Simulation summary

| crystal | symmetry | theory | result |
|---|---|---|---|
| HfNbN2 | Pbcm | r²SCAN | unit cell volume (16 atoms) 178.1 Å³ |
| NaTaN2 | R-3m | r²SCAN | conventional cell volume (hexagonal axes) 142.7 Å³; number of atoms in the cell 12 |
| YGaSnSi | P4/mmm, no. 123 | r²SCAN+SOC | cell volume (Z = 2) 169.1 Å³ |
| PaSO | F-43m, no. 216 | r²SCAN | cell volume V 219.0 Å³; number of atoms in the cell 12 |